{"formula": "PdCu2Al", "sg": "P4/mmm, no. 123", "xc": "DFT (LDA)", "formation energy per atom [eV/atom]": -0.4}
{"formula": "C8H8N2O2S4Zn", "sg": "P-1", "xc": "hybrid DFT (HSE06)", "calculated lowest direct bandgap [eV]": 3.90, "calculated E_gap with SO coupling [eV]": 3.85}
{"formula": "RbK4Ba", "sg": "P-3m1, no. 164", "xc": "DFT (r2SCAN)", "remark": "the magnetic order is undecided", "net magnetization [μ_B/atom]": 0.0}
{"formula": "La2MgNi4Ge3", "sg": "P-4m2, no. 115", "xc": "DFT (r2SCAN)", "compression modulus [GPa]": 108}
{"formula": "YMg2Sb2", "sg": "P-3m1, no. 164", "xc": "r²SCAN+rVV10", "λ_dip (reflectance) [nm]": 720, "minimum reflectance of the dip [%]": 24}
{"formula": "SnSi4", "sg": "C2/c, no. 15", "case": "As incorporated on the Si sublattice (site 2 of 4), 1 in 24", "xc": "optPBE-vdW", "remark": "doubtful", "substitution energy E_sub [eV]": 0.2}
{"formula": "La5Ru2Sb", "sg": "I4/mcm, no. 140", "xc": "DFT (r2SCAN)", "La 5d PDOS at E_F (states/eV/La atom)": 0.90, "La 4f PDOS at E_F (states/eV/La atom)": 0.093, "Ru 4d PDOS at E_F (states/eV/Ru atom)": 0.42, "Sb 5s PDOS at E_F (states/eV/Sb atom)": 0.026, "Sb 5p PDOS at E_F (states/eV/Sb atom)": 0.17}
{"formula": "Ir4ZnB3", "sg": "Pmmm, no. 47", "xc": "DFT (r2SCAN)", "Ir 5d electron count per atom (filled states)": 7.9, "DOS-weighted average of E − E_F over occupied Ir 5d states [eV]": -3.95, "Zn 3d electron count per atom (filled states)": 10, "DOS-weighted average of E − E_F over occupied Zn 3d states [eV]": -7.58, "B 2p electron count per atom (filled states)": 2.5, "DOS-weighted average of E − E_F over occupied B 2p states [eV]": -5.45}
{"formula": "Tm(0001) (P63/mmc)/Hf(0001) (P63/mmc) stack", "xc": "r²SCAN+rVV10", "work of separation [J m⁻²]": 3.06, "d_min (film–substrate) [angstrom]": 3.02, "Φ(Tm) − Φ(Hf) [eV]": -1.28}
{"formula": "Y2Cu2Se", "sg": "R-3m, no. 166", "xc": "DFT (r2SCAN)", "DOS at E_F [per eV per atom]": 0.56}
{"formula": "Ba2HfSeS3", "sg": "Immm, no. 71", "xc": "r²SCAN+rVV10", "calculated lowest direct bandgap [eV]": 1.19, "calculated E_gap with SO coupling [eV]": 1.04}
{"formula": "LaTi2Fe9", "sg": "R-3m, no. 166", "xc": "DFT (r2SCAN)", "plasma energy ħω_p [eV]": 2.81, "Fermi-surface rms average of v_F [×10⁵ m/s]": 2.73, "resistivity–mean free path product (ρλ) [×10⁻¹⁶ Ω m²]": 20.8, "lowest plasma frequency ω_p [eV]": 2.54, "ω_p,max [eV]": 2.94, "product of resistivity and electron mean free path along the most favourable axis [×10⁻¹⁶ Ω m²]": 18.5}